Calculated properties

Task: estimate the PBEsol+DMFT result for NbPt2 (Cmcm).
Answer: long-time d-shell moment in the paramagnet (maximum over sites) 0.117 μ_B, maximum instantaneous local moment of a d shell 1.690 μ_B and ratio of the quasiparticle effective mass to the band mass 1.064

Q: What does PBEsol+DMFT give for a Ga dopant on a Co site (Ga_Co) (next to 6 Co, 2 Ni and 4 Pd) in Co3PdNi4 (Pmm2) (1-in-12 replacement)?
A: The long-time d-shell moment in the paramagnet (maximum over sites) is 1.363 μ_B and the maximum instantaneous local moment of a d shell is 1.786 μ_B.

Q: What does PBEsol+DMFT give for Ti5Ga (Cmmm)?
A: The long-time d-shell moment in the paramagnet (maximum over sites) is 0.298 μ_B, the maximum instantaneous local moment of a d shell is 1.684 μ_B and the ratio of the quasiparticle effective mass to the band mass is 1.258.

Q: What does PBEsol+DMFT give for C11H15CuCl2N2O2 (P1) (at 1 GPa)?
A: The long-time d-shell moment in the paramagnet (maximum over sites) is 0.038 μ_B and the maximum instantaneous local moment of a d shell is 0.741 μ_B.

Q: What does PBEsol+DMFT give for Nb6TeSe (Pm-3)?
A: The long-time d-shell moment in the paramagnet (maximum over sites) is 0.044 μ_B, the maximum instantaneous local moment of a d shell is 1.727 μ_B and the ratio of the quasiparticle effective mass to the band mass is 1.094.

Q: What does PBEsol+DMFT give for LaNiO2 (P4/mmm) (at 5 GPa)?
A: The long-time d-shell moment in the paramagnet (maximum over sites) is 0.783 μ_B and the maximum instantaneous local moment of a d shell is 1.081 μ_B.

Q: What does PBEsol+DMFT give for Zr6MoSn (Pm-3)?
A: The long-time d-shell moment in the paramagnet (maximum over sites) is 0.303 μ_B, the maximum instantaneous local moment of a d shell is 1.884 μ_B and the ratio of the quasiparticle effective mass to the band mass is 1.040.

Q: What does PBEsol+DMFT give for FeCr2Se4 (C2/m)?
A: The long-time d-shell moment in the paramagnet (maximum over sites) is 3.237 μ_B and the maximum instantaneous local moment of a d shell is 3.464 μ_B.